DFT results

## FO4RhS [P-1, No. 2], temperature: 600 K
DFT-r2SCAN results
median phonon mean free path for heat conduction: 22 nm
median speed of heat-carrying phonons: 3.3 km s⁻¹
median lifetime of heat-carrying phonons: 6.3 ps

## B1 AlN, temperature: 300 K
DFT-r2SCAN results
median phonon mean free path for heat conduction: 66 nm
median speed of heat-carrying phonons: 8.0 km s⁻¹
median lifetime of heat-carrying phonons: 7.4 ps

## B2Er2Na2O10Te [P2_1/c, No. 14], temperature: 300 K
DFT-r2SCAN results
median phonon mean free path for heat conduction: 33 nm
median speed of heat-carrying phonons: 2.7 km s⁻¹
median lifetime of heat-carrying phonons: 10 ps

## B2CaS4 [Cccm, No. 66], temperature: 300 K
DFT-r2SCAN results
median phonon mean free path for heat conduction: 21 nm
median speed of heat-carrying phonons: 3.7 km s⁻¹
median lifetime of heat-carrying phonons: 5.6 ps

## AsNaSr [P-62m, No. 189], temperature: 600 K
r2SCAN+rVV10 results
median phonon mean free path for heat conduction: 10 nm
median speed of heat-carrying phonons: 2.4 km s⁻¹
median lifetime of heat-carrying phonons: 4.3 ps

## GaLa2MnO6 [P2_1/c, No. 14], temperature: 600 K
r2SCAN+U results
median phonon mean free path for heat conduction: 16 nm
median speed of heat-carrying phonons: 3.0 km s⁻¹
median lifetime of heat-carrying phonons: 4.8 ps

## KNaNdO5Ta [P4/nmm, No. 129], temperature: 300 K
DFT-r2SCAN results
median phonon mean free path for heat conduction: 26 nm
median speed of heat-carrying phonons: 2.3 km s⁻¹
median lifetime of heat-carrying phonons: 10 ps

## scheelite-type BaWO4 [I41/a], at 300 K
DFT-r2SCAN results
median phonon mean free path for heat conduction: 20 nm
median speed of heat-carrying phonons: 1.9 km s⁻¹
median lifetime of heat-carrying phonons: 9.2 ps

## B2CaO6Pt [R-3, No. 148], temperature: 300 K
DFT-r2SCAN results
median phonon mean free path for heat conduction: 63 nm
median speed of heat-carrying phonons: 3.3 km s⁻¹
median lifetime of heat-carrying phonons: 16 ps

## CaLu2O4 [Fd-3m, No. 227], temperature: 300 K
DFT-r2SCAN results
median phonon mean free path for heat conduction: 170 nm
median speed of heat-carrying phonons: 2.7 km s⁻¹
median lifetime of heat-carrying phonons: 57 ps

## Ra3S5Ti [I4/mcm, No. 140], temperature: 300 K
r2SCAN+rVV10 results
median phonon mean free path for heat conduction: 16 nm
median speed of heat-carrying phonons: 1.8 km s⁻¹
median lifetime of heat-carrying phonons: 8.1 ps

## Ge3W5 [I4/mcm, No. 140], temperature: 600 K
DFT-r2SCAN results
median phonon mean free path for heat conduction: 9.6 nm
median speed of heat-carrying phonons: 2.3 km s⁻¹
median lifetime of heat-carrying phonons: 4.8 ps

## Er3LaS6 [P2_1/m, No. 11], temperature: 600 K
DFT-r2SCAN results
median phonon mean free path for heat conduction: 19 nm
median speed of heat-carrying phonons: 2.2 km s⁻¹
median lifetime of heat-carrying phonons: 8.7 ps

## Pb2HgO2I2 [C2/m], at 600 K
r2SCAN+rVV10 results
median phonon mean free path for heat conduction: 4.7 nm
median speed of heat-carrying phonons: 1.3 km s⁻¹
median lifetime of heat-carrying phonons: 3.9 ps

## Gd2O7Zr2 [C2/m, No. 12], temperature: 300 K
DFT-r2SCAN results
median phonon mean free path for heat conduction: 34 nm
median speed of heat-carrying phonons: 2.8 km s⁻¹
median lifetime of heat-carrying phonons: 11 ps

## Ba6SrZr(BO3)6 [R-3], at 600 K
DFT-r2SCAN results
median phonon mean free path for heat conduction: 10 nm
median speed of heat-carrying phonons: 2.3 km s⁻¹
median lifetime of heat-carrying phonons: 3.9 ps

## MgS2Zn [P3m1, No. 156], temperature: 600 K
DFT-r2SCAN results
median phonon mean free path for heat conduction: 53 nm
median speed of heat-carrying phonons: 2.7 km s⁻¹
median lifetime of heat-carrying phonons: 17 ps

## SrCdB2O5 [C2/c], at 600 K
DFT-r2SCAN results
median phonon mean free path for heat conduction: 12 nm
median speed of heat-carrying phonons: 2.5 km s⁻¹
median lifetime of heat-carrying phonons: 4.3 ps

## magnesiochromite (Cr2MgO4), temperature: 600 K
r2SCAN+U results
median phonon mean free path for heat conduction: 87 nm
median speed of heat-carrying phonons: 4.4 km s⁻¹
median lifetime of heat-carrying phonons: 16 ps

## MgGaAlTe2Se2 [C2], at 300 K
r2SCAN+rVV10 results
median phonon mean free path for heat conduction: 86 nm
median speed of heat-carrying phonons: 1.9 km s⁻¹
median lifetime of heat-carrying phonons: 39 ps

## Gd3MnAlS7 [P63], at 300 K
DFT-r2SCAN results
median phonon mean free path for heat conduction: 43 nm
median speed of heat-carrying phonons: 2.3 km s⁻¹
median lifetime of heat-carrying phonons: 16 ps

## La3O3S [R-3, No. 148], temperature: 600 K
DFT-r2SCAN results
median phonon mean free path for heat conduction: 38 nm
median speed of heat-carrying phonons: 2.6 km s⁻¹
median lifetime of heat-carrying phonons: 13 ps

## Cr5S8Zn [I-4m2, No. 119], temperature: 300 K
DFT-r2SCAN results
median phonon mean free path for heat conduction: 110 nm
median speed of heat-carrying phonons: 3.2 km s⁻¹
median lifetime of heat-carrying phonons: 30 ps

## O3RuSr [P2_1/m, No. 11], temperature: 600 K
DFT-r2SCAN results
median phonon mean free path for heat conduction: 13 nm
median speed of heat-carrying phonons: 3.1 km s⁻¹
median lifetime of heat-carrying phonons: 3.7 ps

## AlCuP2Se6 [R3, No. 146], temperature: 600 K
r2SCAN+rVV10 results
median phonon mean free path for heat conduction: 16 nm
median speed of heat-carrying phonons: 1.9 km s⁻¹
median lifetime of heat-carrying phonons: 5.5 ps

## CuGeS7Y3 [P6_3, No. 173], temperature: 300 K
DFT-r2SCAN results
median phonon mean free path for heat conduction: 43 nm
median speed of heat-carrying phonons: 2.8 km s⁻¹
median lifetime of heat-carrying phonons: 12 ps

## BaBiFMn [P4/nmm, No. 129], temperature: 300 K
r2SCAN+rVV10 results
median phonon mean free path for heat conduction: 34 nm
median speed of heat-carrying phonons: 1.6 km s⁻¹
median lifetime of heat-carrying phonons: 20 ps

## BaAu2P4 [Fddd], at 300 K
DFT-r2SCAN results
median phonon mean free path for heat conduction: 9.7 nm
median speed of heat-carrying phonons: 1.7 km s⁻¹
median lifetime of heat-carrying phonons: 4.8 ps

## Ag3TaTe4 [P-43m, No. 215], temperature: 600 K
r2SCAN+rVV10 results
median phonon mean free path for heat conduction: 40 nm
median speed of heat-carrying phonons: 1.1 km s⁻¹
median lifetime of heat-carrying phonons: 32 ps

## SeTeW [P-3m1, No. 164], temperature: 300 K
r2SCAN+rVV10 results
median phonon mean free path for heat conduction: 120 nm
median speed of heat-carrying phonons: 2.3 km s⁻¹
median lifetime of heat-carrying phonons: 48 ps

## B2MgO5Sr [P2_1/c, No. 14], temperature: 600 K
DFT-r2SCAN results
median phonon mean free path for heat conduction: 7.0 nm
median speed of heat-carrying phonons: 2.8 km s⁻¹
median lifetime of heat-carrying phonons: 2.3 ps

## rhombohedral LaNiO3, temperature: 300 K
r2SCAN+U results
median phonon mean free path for heat conduction: 2.0 nm
median speed of heat-carrying phonons: 2.9 km s⁻¹
median lifetime of heat-carrying phonons: 0.98 ps